At the r²SCAN+rVV10 level, triclinic C18H20MnN4O8 (space group P-1, #2) shows a C_v(50 K) of 117 J/(mol K), a C_v(100 K) of 230 J/(mol K), a C_v(200 K) of 377 J/(mol K), a C_v(298 K) of 505 J/(mol K), a C_v(600 K) of 801 J/(mol K) and a C_v(1000 K) of 1000 J/(mol K).

According to r²SCAN, Sc2NiAl4Si2 (space group I4/mmm) has an energy above hull (E_hull) of 7 meV atom⁻¹, a cohesive energy of the solid of 4.64 eV/atom, a DOS at the Fermi level of 0.32 per eV per atom, a bare linear specific-heat coefficient γ_b of 6.84 mJ/(mol K²) and a density of 3.51 g/cm3.

At the r²SCAN+U level, tetragonal Ba2FeO3F (space group P4/nmm, #129) shows a vibrational contribution to the entropy at 50 K of 15.4 J/(mol K), a vibrational contribution to the entropy at 100 K of 56.0 J/(mol K), a vibrational contribution to the entropy at 200 K of 131.6 J/(mol K), a vibrational contribution to the entropy at 298 K of 188.3 J/(mol K), a vibrational contribution to the entropy at 600 K of 301.0 J/(mol K) and a vibrational contribution to the entropy at 1000 K of 388.5 J/(mol K).

According to PBEsol+DMFT, orthorhombic Ti4Cu3Ni3 (space group Cmmm, #65) (superlattice with 1/1 periodicity) has an electronic heat capacity coefficient of 34.68 mJ/(mol K²).